First-principles data

DD-RSH-CAM run on Y2(CO3)3 (space group I213), O vacancy finished: ε(-/2-) − Ev = 9.18 eV, Ec − ε(-/2-) = 1.28 eV
DFT (r2SCAN) run on CeMgTl (space group P-62m) finished: C11 = 87.9 GPa, C12 = 25.7 GPa, C13 = 33.8 GPa, C33 = 94.7 GPa, C44 = 48.3 GPa
r2SCAN+rVV10 run on RbLiCdS2 (space group C2/m) finished: hole band mass in a direction inclined at 3° to [100] = 0.60 m_0, mh* along b = 2.2 m_0, valence-band hole effective mass at an angle of 3° to the reciprocal axis c* = 7.0 m_0
r2SCAN+rVV10 run on Fr2AgCmBr6 (space group Fm-3m) finished: energy above the ground-state hull = 0.0 meV/atom, density = 5.90 g cm⁻³, net magnetic moment = 0.00 μB per formula unit, E_form (SOC) = -1.745 eV/atom
r2SCAN+rVV10 run on TaPtSe5 (space group Cmcm) finished: E_form = -0.60 eV/atom
DFT (r2SCAN) run on SnGe (space group F-43m), (111) surface finished: surface energy γ = 1.02 J/m²
hybrid DFT (HSE06) run on NiS6F2 (space group C2/m), (111) face, top layer S, then S, S (out of SF), S (out of SF) and S, from the bulk band edges finished: conduction band minimum below the vacuum level = 3.20 eV
DFT (r2SCAN) run on Ca2RhHfO6 (space group P21/c), 600 K finished: third-order anharmonic force in classically sampled thermal configurations as a percent of the harmonic force = 22, four-phonon percentage of the total scattering rate of heat-carrying phonons = 13, 100 × κC/(κP + κC) = 20